compound, space group, theory, result
La₂Ag₅Zn₁₂, R-3m, r²SCAN, interband ε2 at 3 eV 7.6; interband ε2 at 5 eV 5.2
Mg₂GaSn₃, P4/mmm, r²SCAN, interband ε2 at 3 eV 9.7; interband ε2 at 5 eV 2.1
FrPd2Sb, Pmmn, r2SCAN+rVV10, interband ε2 at 3 eV 7.4; interband ε2 at 5 eV 4.3
Nb2Cr3Si, P63/mmc, r²SCAN, interband ε2 at 0.5 eV 91; interband ε2 at 0.75 eV 56; interband ε2 at 1 eV 49; interband ε2 at 1.25 eV 56; interband ε2 at 1.5 eV 46; interband ε2 at 2 eV 35
YRh2Si2, I4/mmm, r²SCAN, interband ε2 at 0.5 eV 43; interband ε2 at 0.75 eV 38; interband ε2 at 1 eV 36; interband ε2 at 1.25 eV 24; interband ε2 at 1.5 eV 21; interband ε2 at 2 eV 17
La₃Au₄Sn₂, C2/m, r²SCAN, interband ε2 at 0.5 eV 30; interband ε2 at 0.75 eV 41; interband ε2 at 1 eV 36; interband ε2 at 1.25 eV 30; interband ε2 at 1.5 eV 24; interband ε2 at 2 eV 18
ScPdSi₂, Cmcm, r²SCAN, interband ε2 at 3 eV 15; interband ε2 at 5 eV 8.0
Ca₂Ag₃Sn, Fmmm, r²SCAN, interband ε2 at 0.5 eV 60; interband ε2 at 0.75 eV 46; interband ε2 at 1 eV 38; interband ε2 at 1.25 eV 27; interband ε2 at 1.5 eV 17; interband ε2 at 2 eV 12
La₂Sc₄Si₃O₂, I4/mmm, r²SCAN, interband ε2 at 0.5 eV 26; interband ε2 at 0.75 eV 19; interband ε2 at 1 eV 15; interband ε2 at 1.25 eV 15; interband ε2 at 1.5 eV 14; interband ε2 at 2 eV 13
La2ScZn3, P63/mmc, r²SCAN, interband ε2 at 0.5 eV 88; interband ε2 at 0.75 eV 72; interband ε2 at 1 eV 53; interband ε2 at 1.25 eV 40; interband ε2 at 1.5 eV 29; interband ε2 at 2 eV 21
Hf₃Pt₄Si₄, Immm, r²SCAN, interband ε2 at 0.5 eV 66; interband ε2 at 0.75 eV 33; interband ε2 at 1 eV 23; interband ε2 at 1.25 eV 20; interband ε2 at 1.5 eV 21; interband ε2 at 2 eV 19
BaRhSi3, I4mm, r²SCAN, interband ε2 at 0.5 eV 91; interband ε2 at 0.75 eV 64; interband ε2 at 1 eV 43; interband ε2 at 1.25 eV 41; interband ε2 at 1.5 eV 25; interband ε2 at 2 eV 11